Simulation summary

Within r2SCAN+rVV10, LiBC2O4F2·2H2O (#14) is found to have an electron density of states mass of 7.5 m_e, an effective density of conduction states at 300 K of 5.2e+20 per cm³, a distance to the next conduction band of 0.00 eV, a hole mass of 18 m_e, a hole density of states mass of 12 m_e and an effective density of valence states at 300 K of 9.9e+20 per cm³.

Within r2SCAN+rVV10, Cs2Sc2HfSe6 (cesium scandium hafnium selenide) (#12) is found to have an electron density of states mass of 1.3 m_e, an effective density of conduction states at 300 K of 3.8e+19 per cm³, a distance to the next conduction band of 0.31 eV, a hole mass of 0.57 m_e, a hole density of states mass of 1.7 m_e and an effective density of valence states at 300 K of 5.5e+19 per cm³.

C28H34CuN4O6 (#2) was studied in r2SCAN+rVV10, where its electron density of states mass equals 13 m_e, its effective density of conduction states at 300 K equals 1.1e+21 per cm³, its distance to the next conduction band of its spin equals 1.37 eV, its distance to the conduction bottom of the other spin equals 1.36 eV, its hole density of states mass equals 11 m_e and its effective density of valence states at 300 K equals 8.8e+20 per cm³.

Within r2SCAN+rVV10, TlAgTiBr6 (thallium silver titanium bromide) (#149) is found to have an electron density of states mass of 5.1 m_e, an effective density of conduction states at 300 K of 2.9e+20 per cm³, a distance to the next conduction band of 0.05 eV, a hole mass of 1.1 m_e, a hole density of states mass of 1.6 m_e and an effective density of valence states at 300 K of 5.3e+19 per cm³.

Within r2SCAN+rVV10, CdH3SI3 (Pm) is found to have an electron density of states mass of 0.30 m_e, an effective density of conduction states at 300 K of 4.2e+18 per cm³, a distance to the next conduction band of 1.18 eV, a hole mass of 1.8 m_e, a hole density of states mass of 4.8 m_e and an effective density of valence states at 300 K of 2.7e+20 per cm³.

NiNb2Te2O10 (#2) was studied in r2SCAN+U, where its electron density of states mass equals 1.5 m_e, its effective density of conduction states at 300 K equals 4.8e+19 per cm³, its distance to the next conduction band of its spin equals 0.01 eV, its hole mass equals 7.3 m_e, its hole density of states mass equals 6.2 m_e and its effective density of valence states at 300 K equals 3.9e+20 per cm³.

Within r2SCAN meta-GGA, YBO3 (#40) is found to have an electron density of states mass of 0.61 m_e, an effective density of conduction states at 300 K of 1.2e+19 per cm³, a distance to the next conduction band of 0.42 eV, a hole mass of 2.0 m_e, a hole density of states mass of 4.6 m_e and an effective density of valence states at 300 K of 2.5e+20 per cm³.

Within r2SCAN meta-GGA, CsBaAu3H6 (R3) is found to have an electron density of states mass of 0.57 m_e, an effective density of conduction states at 300 K of 1.1e+19 per cm³, a distance to the next conduction band of 0.66 eV, a hole mass of 5.0 m_e, a hole density of states mass of 8.8 m_e and an effective density of valence states at 300 K of 6.6e+20 per cm³.

Within r2SCAN+rVV10, K2Na2ZnAs2 (R-3m) is found to have an electron density of states mass of 0.24 m_e, an effective density of conduction states at 300 K of 3e+18 per cm³, a distance to the next conduction band of 2.16 eV, a hole mass of 3.4 m_e, a hole density of states mass of 5.6 m_e and an effective density of valence states at 300 K of 3.4e+20 per cm³.

Within r2SCAN+rVV10, Bi2OSF2 (#26) is found to have an electron density of states mass of 1.9 m_e, an effective density of conduction states at 300 K of 6.6e+19 per cm³, a distance to the next conduction band of 0.00 eV, a hole mass of 1.6 m_e, a hole density of states mass of 2.8 m_e and an effective density of valence states at 300 K of 1.2e+20 per cm³.

Within r2SCAN meta-GGA, Cu2(PO4)(OH) (P21/c) is found to have an electron density of states mass of 8.1 m_e, an effective density of conduction states at 300 K of 5.8e+20 per cm³, a distance to the next conduction band of its spin of 0.00 eV, a hole mass of 6.7 m_e, a hole density of states mass of 5.9 m_e and an effective density of valence states at 300 K of 3.6e+20 per cm³.

MgFe(CO3)2 (P-1) was studied in r2SCAN+U, where its electron density of states mass equals 5.1 m_e, its effective density of conduction states at 300 K equals 2.9e+20 per cm³, its distance to the next conduction band of its spin equals 0.13 eV, its hole density of states mass equals 29 m_e, its effective density of valence states at 300 K equals 4e+21 per cm³ and its distance to the next valence band of its spin equals 1.00 eV.

Cs3Cd2Br5Cl2 (I4/mmm) was studied in r2SCAN+rVV10, where its electron density of states mass equals 0.56 m_e, its effective density of conduction states at 300 K equals 1.1e+19 per cm³, its distance to the next conduction band equals 1.36 eV, its hole mass equals 2.8 m_e, its hole density of states mass equals 6.4 m_e and its effective density of valence states at 300 K equals 4.1e+20 per cm³.

Cu2HgI4 (copper mercury iodide) (#111) was studied in r2SCAN+rVV10, where its electron density of states mass equals 0.26 m_e, its effective density of conduction states at 300 K equals 3.4e+18 per cm³, its distance to the next conduction band equals 2.20 eV, its hole mass equals 1.1 m_e, its hole density of states mass equals 1.9 m_e and its effective density of valence states at 300 K equals 6.5e+19 per cm³.

Within r2SCAN meta-GGA, Na2PtH4 (sodium platinum hydride) (#139) is found to have an electron density of states mass of 0.58 m_e, an effective density of conduction states at 300 K of 1.1e+19 per cm³, a distance to the next conduction band of 2.41 eV, a hole mass of 3.2 m_e, a hole density of states mass of 9.4 m_e and an effective density of valence states at 300 K of 7.3e+20 per cm³.

C14H12O10Pb2S2 (#14) was studied in r2SCAN+rVV10, where its electron density of states mass equals 8.4 m_e, its effective density of conduction states at 300 K equals 6.1e+20 per cm³, its distance to the next conduction band equals 0.00 eV, its hole mass equals 3.4 m_e, its hole density of states mass equals 5.6 m_e and its effective density of valence states at 300 K equals 3.3e+20 per cm³.

ordered AlAs0.5P0.5 (#115) was studied in r2SCAN meta-GGA, where its electron density of states mass equals 0.32 m_e, its effective density of conduction states at 300 K equals 4.4e+18 per cm³, its distance to the next conduction band equals 0.46 eV, its hole mass equals 0.54 m_e, its hole density of states mass equals 1.7 m_e and its effective density of valence states at 300 K equals 5.4e+19 per cm³.

Within r2SCAN+rVV10, Pb4(CO3)Cl6·H2O (#11) is found to have an electron density of states mass of 0.89 m_e, an effective density of conduction states at 300 K of 2.1e+19 per cm³, a distance to the next conduction band of 0.00 eV, a hole mass of 2.3 m_e, a hole density of states mass of 2.2 m_e and an effective density of valence states at 300 K of 8.2e+19 per cm³.

Within r2SCAN+rVV10, LuCl3 (lutetium chloride) (#148) is found to have an electron density of states mass of 6.1 m_e, an effective density of conduction states at 300 K of 3.8e+20 per cm³, a distance to the next conduction band of 0.05 eV, a hole mass of 1.7 m_e, a hole density of states mass of 2.5 m_e and an effective density of valence states at 300 K of 9.9e+19 per cm³.

Ba3LaIrO6 (barium lanthanum iridium oxide) (#167) was studied in r2SCAN meta-GGA, where its electron density of states mass equals 2.0 m_e, its effective density of conduction states at 300 K equals 7e+19 per cm³, its distance to the next conduction band equals 0.47 eV, its hole mass equals 4.0 m_e, its hole density of states mass equals 7.0 m_e and its effective density of valence states at 300 K equals 4.6e+20 per cm³.

Within r2SCAN meta-GGA, Li6MgH8 (Fm-3m) is found to have an electron density of states mass of 1.6 m_e, an effective density of conduction states at 300 K of 5.3e+19 per cm³, a distance to the next conduction band of 0.00 eV, a hole mass of 1.0 m_e, a hole density of states mass of 2.6 m_e and an effective density of valence states at 300 K of 1.1e+20 per cm³.

Within r2SCAN meta-GGA, pyrochlore In2Si2O7 is found to have an electron density of states mass of 0.31 m_e, an effective density of conduction states at 300 K of 4.3e+18 per cm³, a distance to the next conduction band of 2.86 eV, a hole mass of 3.3 m_e, a hole density of states mass of 11 m_e and an effective density of valence states at 300 K of 9.2e+20 per cm³.

Within r2SCAN+U, MnSn(PO4)2 (#11) is found to have an electron density of states mass of 0.64 m_e, an effective density of conduction states at 300 K of 1.3e+19 per cm³, a distance to the next conduction band of its spin of 1.01 eV, a hole density of states mass of 19 m_e, an effective density of valence states at 300 K of 2.1e+21 per cm³ and a distance to the next valence band of its spin of 0.14 eV.

RbK2CoO4 (rubidium potassium cobalt oxide) (#121) was studied in r2SCAN+U, where its electron density of states mass equals 9.8 m_e, its effective density of conduction states at 300 K equals 7.7e+20 per cm³, its distance to the next conduction band of its spin equals 0.00 eV, its hole density of states mass equals 35 m_e, its effective density of valence states at 300 K equals 5.2e+21 per cm³ and its distance to the next valence band of its spin equals 0.00 eV.

Tl2CuPSe4 (#82) was studied in r2SCAN+rVV10, where its electron density of states mass equals 0.70 m_e, its effective density of conduction states at 300 K equals 1.5e+19 per cm³, its distance to the next conduction band equals 1.16 eV, its hole mass equals 0.68 m_e, its hole density of states mass equals 1.2 m_e and its effective density of valence states at 300 K equals 3.5e+19 per cm³.

Within r2SCAN+U+rVV10, RbMgFe2Br8 (rubidium magnesium iron bromide) (#1) is found to have an electron density of states mass of 8.1 m_e, an effective density of conduction states at 300 K of 5.8e+20 per cm³, a distance to the next conduction band of its spin of 0.01 eV, a distance to the conduction bottom of the other spin of 2.05 eV, a hole mass of 7.4 m_e and a hole density of states mass of 4.5 m_e.

Fe2OF3 (#38) was studied in r2SCAN+U, where its electron density of states mass equals 11 m_e, its effective density of conduction states at 300 K equals 9.5e+20 per cm³, its distance to the next conduction band of its spin equals 0.04 eV, its distance to the conduction bottom of the other spin equals 2.32 eV, its hole mass equals 7.7 m_e and its hole density of states mass equals 15 m_e.

Rb8ZrMo6O24 (rubidium zirconium molybdenum oxide) (#12) was studied in r2SCAN meta-GGA, where its electron density of states mass equals 10 m_e, its effective density of conduction states at 300 K equals 8.1e+20 per cm³, its distance to the next conduction band equals 0.00 eV, its hole density of states mass equals 19 m_e, its effective density of valence states at 300 K equals 2e+21 per cm³ and its distance to the next valence band equals 0.01 eV.

C12H14Cl2N6O4 (#2) was studied in r2SCAN+rVV10, where its electron density of states mass equals 16 m_e, its effective density of conduction states at 300 K equals 1.7e+21 per cm³, its distance to the next conduction band equals 0.06 eV, its hole mass equals 40 m_e, its hole density of states mass equals 16 m_e and its effective density of valence states at 300 K equals 1.6e+21 per cm³.

Within r2SCAN+U, AcNiOsO6 (actinium nickel osmium oxide) (#149) is found to have an electron density of states mass of 4.3 m_e, an effective density of conduction states at 300 K of 2.2e+20 per cm³, a distance to the next conduction band of its spin of 0.00 eV, a hole mass of 5.5 m_e, a hole density of states mass of 7.0 m_e and an effective density of valence states at 300 K of 4.6e+20 per cm³.

(NH4)2Mo4O13 (P-1) was studied in r2SCAN+rVV10, where its electron density of states mass equals 11 m_e, its effective density of conduction states at 300 K equals 9.6e+20 per cm³, its distance to the next conduction band equals 0.02 eV, its hole mass equals 24 m_e, its hole density of states mass equals 14 m_e and its effective density of valence states at 300 K equals 1.2e+21 per cm³.

Within r2SCAN+rVV10, Cs2PuO2Br4 (#12) is found to have an electron density of states mass of 8.1 m_e, an effective density of conduction states at 300 K of 5.8e+20 per cm³, a distance to the next conduction band of its spin of 0.18 eV, a distance to the conduction bottom of the other spin of 0.35 eV, a hole mass of 1.9 m_e and a hole density of states mass of 1.4 m_e.